Calculated properties

formula, symmetry, case, functional, remark, result
CsK2LiGe3Si, Pnma, -, DFT-HSE06, -, computed least direct gap 1.98 eV; computed band gap with spin-orbit coupling 1.91 eV
CoNi2Sn3, P-3m1, -, DFT-r2SCAN, -, density of states within about 0.2 eV of the Fermi level 0.439 states/eV per atom; shear modulus (Hill average) 14.46 GPa; Young's modulus (Hill average) 41.84 GPa; elastic constant C11 147.4 GPa; elastic constant C12 121.7 GPa; elastic constant C13 123.6 GPa
Na2Tl2B10O17, C2/c, -, DFT-r2SCAN, -, elastic constant (C44) 42.1 GPa; elastic constant (C55) 24.6 GPa; elastic constant (C66) 10.4 GPa; elastic constant (C15) -19.9 GPa; elastic constant (C25) 3.7 GPa; elastic constant (C35) -28.7 GPa
Ti(SeO3)2, P21/c, CB electrons, HSE06+SOC, -, Seebeck coefficient at 300 K (doping 1e+18 per cm³) -645 μV/K; Seebeck coefficient at 300 K (doping 1e+19 per cm³) -448 μV/K; Seebeck coefficient at 300 K (doping 1e+20 per cm³) -261 μV/K; Seebeck coefficient at 300 K (doping 1e+21 per cm³) -116 μV/K
Ti2AuSn, I4/mmm, -, DFT-r2SCAN, -, interband ε2 (0.5 eV) 16; interband ε2 (0.75 eV) 20; interband ε2 (1 eV) 22; interband ε2 (1.25 eV) 25; interband ε2 (1.5 eV) 26; interband ε2 (2 eV) 21
LaCoGaN, P4/nmm, -, DFT-r2SCAN, -, computed band gap 0.00 eV
GdZrSb, I4/mmm, -, r²SCAN+rVV10, -, plasma frequency 3.35 eV; rms Fermi velocity 4.34 ×10⁵ m/s; resistivity times mean free path 21.1 ×10⁻¹⁶ Ω m²; lowest plasma frequency 2.22 eV; highest plasma frequency 3.79 eV; resistivity times mean free path along best axis 17.1 ×10⁻¹⁶ Ω m²
Sc3GaO, Pm-3m, -, DFT-r2SCAN, -, field gradient Vzz (Sc) -2.92 ×10²¹ V/m²; field gradient's asymmetry (Sc) 0.00; quadrupole coupling size (Sc) 15.5 MHz; highest NQR line (Sc) 3.33 MHz; field gradient Vzz (Ga) 0.00 ×10²¹ V/m²; field gradient Vzz (O) 0.00 ×10²¹ V/m²
Pt3S2Se4, -, sheet, DFT (LDA), -, ionization potential 5.97 eV
Ga4PN2Sb, R3m, -, DFT-r2SCAN, -, energy of formation -0.15 eV per atom
Ag2MgSnS4, I-4, "(112)-oriented surface, top layer half a layer of S, then Ag2MgSn, from the bulk band edges", DFT-r2SCAN, -, surface ionization energy 7.08 eV
marcasite-type FeSe2, Pnnm, -, r²SCAN shifted to the HSE06 gap, -, refractive index at 589 nm (along a) 5.29; refractive index at 589 nm (along b) 4.76; refractive index at 589 nm (along c) 4.39
La2Co2Zn2C, C2/m, -, DFT-r2SCAN, "The state that began with all its spins parallel has lost its moments, and lies 21 meV per spin above this order in r2SCAN, which is far less than parallel spins do in the model. So its spins don't follow the model, and none of these values can be relied on", mean spins with what they induce (Co) 0.54 μB
KNaMoO2F4, P4/nmm, -, DFT-r2SCAN, -, "electrons per atom (filled shells, F 2p) 5.6; band centre from the valence band top (filled shells, F 2p) -4.00 eV"
La3CuN3, P4/mmm, -, DFT (LDA), -, computed band gap 0.00 eV
Ti9C2N4, P-3c1, -, DFT-r2SCAN, -, interband ε2 (3 eV) 13; interband ε2 (5 eV) 8.7
LaIr2In2, I4/mmm, -, SevenNet-l3i5 (machine-learned potential), doubtful: it relaxed to a cell whose proportions differ from the given one's by over 8%, lowest optical phonon at the zone centre (negative if imaginary) -48.24 cm⁻¹
EuYCuSeS2, Cmcm, 151Eu Mössbauer resonance, DFT-r2SCAN, -, isomer shift against EuF3 (Eu) -12.7 mm/s; quadrupole coupling (Eu) -8.55 mm/s; field gradient Vzz (Eu) -6.80 ×10²¹ V/m²; field gradient's asymmetry (Eu) 0.69
BaRu2P2, I4/mmm, -, DFT-r2SCAN, -, nearest neighbours (Ru–P) 2.31 Å; nearest neighbours (Ba–P) 3.44 Å
Ba2TaAs3, Cmcm, -, r²SCAN+rVV10, without LO-TO splitting, top optical phonon 256 cm⁻¹
CrGeS3, P21/m, at T = 300 K, r²SCAN+rVV10, -, lattice thermal conductivity within one 100 nm grain (a) 5.8 W/(m K); lattice thermal conductivity within one 100 nm grain (b) 9.7 W/(m K); lattice thermal conductivity within one 100 nm grain (c) 0.58 W/(m K)
pyrite-type GeN2, -, "substitutional oxygen impurity at the germanium site, sublattice concentration 1/16", DFT-HSE06, -, computed widest gap near the Fermi level 2.238 eV; computed gap between filled and empty levels 0.916 eV
amorphous CoBC (atomic ratio Co:B:C = 75:19:6), -, -, DFT-r2SCAN, a learned potential made the glass, density 8.222 g/cm³; mean coordination 11.825; mean bond length 2.378 Å; formation energy 0.093 eV/atom
K2Ta4O11, R-3c, at 300 K, DFT-r2SCAN, -, frequency below which heat is carried (50%) 75 cm-1; frequency below which heat is carried (90%) 326 cm-1